Simulation summary

CoZn6MnN2 in No. 139 by LDA (remark: doubtful: it includes the strain energy of another functional's geometry) => mixing energy relative to Zn3CoN and MnZn3N in the P4/mmm structure -21.54 meV/atom